First-principles data

compound & symmetry & functional & result \\
\hline
GaZnLiCs$_3$Sb$_3$ & No. 174 & HSE06+D3 & unit cell volume (9 atoms) 314.0 Å³ \\
InMg$_2$CuS$_4$ & No. 31 & r²SCAN & unit cell volume 351.7 Å³; number of atoms in the cell 16 \\
Ga$_4$Mg$_7$Ba$_2$Rb$_2$F$_{24}$ & No. 227 & r²SCAN & unit cell volume 4249 Å³; number of atoms in the cell 312; volume per atom 13.62 Å³ \\
SnGeO$_4$ & No. 65 & LDA & unit cell volume 125.6 Å³; number of atoms in the cell 12 \\